Formula & Method & Remark & Result \\
\hline
FeSn2-based alloy with site fractions of 4/8 Ag on the Fe sublattice and 8/16 In on the Sn sublattice & r²SCAN & - & relative volume of formation -8.10 %; formation enthalpy 0.0245 eV/atom; energy above the convex hull of competing phases 0.047 eV/atom \\
Cu3Al with Au on 5 of 18 Cu sites & r²SCAN & - & relative volume of formation -3.39 %; formation enthalpy -0.234 eV/atom; energy above the convex hull of competing phases -0.015 eV/atom \\
Cu3Sn with bismuth occupying 2 out of 10 tin sites & r²SCAN & - & relative volume of formation -9.48 %; formation enthalpy 0.0380 eV/atom; energy above the convex hull of competing phases 0.059 eV/atom \\
Ag3Sn with Zn on 4 of 18 Ag sites and Bi on 1 of 6 Sn sites & r²SCAN & it fails the test of stability & relative volume of formation -3.96 %; formation enthalpy 0.0439 eV/atom; energy above the convex hull of competing phases 0.062 eV/atom \\
PdSb2 & r²SCAN & - & relative volume of formation -11.2 %; formation enthalpy -100.8 kJ/mol; energy above the convex hull of competing phases -16.8 kJ/mol; Young's modulus E 97.6 GPa; bulk modulus (K) 96 GPa; elastic shear modulus 37 GPa \\
Pd5In3-based alloy with site fractions of 6/20 Zn on the Pd sublattice and 2/12 Ga on the In sublattice & r²SCAN & it fails the test of stability & relative volume of formation -11.2 %; formation enthalpy -0.489 eV/atom; energy above the convex hull of competing phases 0.088 eV/atom \\
Cu6Sn5 with silver occupying 2 out of 12 copper sites & r²SCAN & - & relative volume of formation -4.75 %; formation enthalpy -0.0191 eV/atom; energy above the convex hull of competing phases 0.028 eV/atom \\
Ag3Sn with copper occupying 2 out of 18 silver sites & r²SCAN & - & relative volume of formation -5.39 %; formation enthalpy 0.00972 eV/atom; energy above the convex hull of competing phases 0.027 eV/atom \\